First-principles data

r2SCAN meta-GGA gives Ag2 Fe1 Ge1 Se4 (space group Pmn2$_{1}$) an isochoric heat capacity (50 K) of 84.0 J/(mol K), an isochoric heat capacity (100 K) of 142.4 J/(mol K), an isochoric heat capacity (200 K) of 180.8 J/(mol K), an isochoric heat capacity (298 K) of 190.4 J/(mol K), an isochoric heat capacity (600 K) of 197.6 J/(mol K) and an isochoric heat capacity (1000 K) of 198.4 J/(mol K).